We ran optB86b-vdW on InOCl (space group Pmmn, #59) and found that its cell volume is 118.5 Å³ and its number of formula units Z is 2.
We ran PBEsol on Sr4Au4AsPBi2 (space group Imm2, #44) and found that its cell volume is 633.1 Å³ and its number of formula units Z is 2.